Calculated properties

Within rSCAN, TiO2 (P3221, trigonal) is found to have a volume of the unit cell (Z = 3) of 176.9 Å³.

Within r²SCAN+rVV10, Sn7Ge6Pb3 (Pm, monoclinic) is found to have a unit cell volume of 496.5 Å³, a number of formula units Z of 1 and a volume per atom of 31.03 Å³.

Within DFT (LDA), chalcopyrite LiInTe2 (I-42d, tetragonal) is found to have a unit cell volume (16 atoms) of 495.9 Å³.

Within r²SCAN+D3(BJ), Po3Sb2 (R-3m, rhombohedral) is found to have a cell volume (hexagonal axes) of 516.7 Å³ and a number of atoms in the cell of 15.

CaAlGeN3 (Cc, monoclinic) was studied in r²SCAN+rVV10, where its volume of the unit cell equals 299.3 Å³ and its number of formula units Z equals 4.

Within DFT-PBEsol, LiBaSr3Bi3O12 (R-3m, rhombohedral) is found to have a unit cell volume (hexagonal axes, Z = 3) of 879.4 Å³.

ordered Ge0.5Si0.5O2 (C2, monoclinic) was studied in DFT-PBE, where its cell volume equals 386.8 Å³ and its number of atoms in the cell equals 24.

RuPt2NiSi2 (R-3m, rhombohedral) was studied in PET-OMat-S (machine-learned potential), where its unit cell volume (hexagonal axes, Z = 3) equals 275.0 Å³ and its volume per atom equals 15.28 Å³.

BaSrS2 (P4/mmm, tetragonal) was studied in DFT-HSE06, where its conventional cell volume equals 121.7 Å³ and its number of formula units Z equals 1.

Ti2VIr2CuGa2 (P-4m2) was studied in DFT-HSE06, where its conventional cell volume (8 atoms) equals 113.2 Å³ and its volume per atom equals 14.15 Å³.

Within RPBE, Li6ZnO4 (P42/nmc, tetragonal) is found to have a cell volume (22 atoms) of 215.2 Å³.

Within DFT-r2SCAN, Y2Pt2Zn (Immm, orthorhombic) is found to have a unit cell volume of 205.2 Å³ and a number of atoms in the cell of 10.

bct Sn (I4/mmm) was studied in SevenNet-0 (machine-learned potential) (remark: doubtful: it relaxed to a cell whose proportions differ from the given one's by over 8%), where its cell volume V (2 atoms) equals 55.94 Å³.

HfZrGe2O8 (I-4, tetragonal) was studied in DFT-PBEsol, where its volume of the conventional unit cell equals 247.2 Å³ and its number of formula units Z equals 2.

Within DFT-r2SCAN, Mg6Ti2NbPb3 (C2/m) is found to have a unit cell volume (24 atoms) of 491.3 Å³ and a volume per atom of 20.47 Å³.

KLuMn2Te4 (Cm, monoclinic) was studied in DFT-r2SCAN, where its volume of the conventional unit cell (16 atoms) equals 509.6 Å³.

C13H18Cl2FeN4O (P1, triclinic) was studied in r²SCAN+rVV10, where its cell volume equals 389.2 Å³, its number of formula units Z equals 1 and its volume per atom equals 9.980 Å³.

Within DFT-PBEsol, A15 V3Ge (Pm-3n, cubic) is found to have a unit cell volume (Z = 2) of 104.2 Å³.

Within GFN1-xTB (tight binding), rock salt InAs (Fm-3m, cubic) is found to have a volume of the unit cell (8 atoms) of 156.0 Å³ and a volume per atom of 19.51 Å³.

Within r²SCAN+rVV10, BiCdO2Br (P21/m) is found to have a cell volume V of 197.3 Å³ and a number of atoms in the cell of 10.

nitratine (NaNO3) (R-3c, rhombohedral) was studied in DFT-PBE, where its volume of the unit cell (hexagonal axes, Z = 6) equals 392.9 Å³.

C10H10Cl2HgN6O2 (P-1, triclinic) was studied in vdW-DF-cx, where its cell volume (31 atoms) equals 332.6 Å³.

Ba2SrZr2SnO9 (P-3m1, trigonal) was studied in DFT-PBEsol, where its cell volume V (15 atoms) equals 213.5 Å³.

Li2RaSnSe4 (I-42m, tetragonal) was studied in r²SCAN+D3(BJ), where its unit cell volume (Z = 2) equals 443.7 Å³.

shandite-type Pd3Pb2S2 was studied in DFT-r2SCAN, where its cell volume (hexagonal axes, Z = 3) equals 437.4 Å³.

In2GaAlP4 (Pm) was studied in DFT-PBEsol, where its volume of the unit cell equals 182.1 Å³ and its number of formula units Z equals 1.

Ag2ScSbO5 (P3, trigonal) was studied in r²SCAN+rVV10, where its unit-cell volume (54 atoms) equals 711.2 Å³ and its volume per atom equals 13.17 Å³.

Within DFT-PBEsol, Be3HgZn2Te6 (P3m1) is found to have a unit cell volume (12 atoms) of 310.8 Å³.

SrTi4Zn (P-3m1, trigonal) was studied in r²SCAN+rVV10, where its unit cell volume (Z = 4) equals 557.0 Å³ and its volume per atom equals 23.21 Å³.

Within DFT-r2SCAN, KBa7Ni9Ru3Zn4GeAs15 (Pmm2, orthorhombic) is found to have a cell volume V (40 atoms) of 846.4 Å³ and a volume per atom of 21.16 Å³.

Within r²SCAN+rVV10, CsNaPtSb2 (Cmcm, orthorhombic) is found to have a volume of the conventional unit cell of 625.2 Å³ and a number of atoms in the cell of 20.

ordered Ba0.5Ca0.5As (P-6m2, hexagonal) was studied in PET-OMAD-S (machine-learned potential), where its cell volume equals 121.5 Å³ and its number of atoms in the cell equals 4.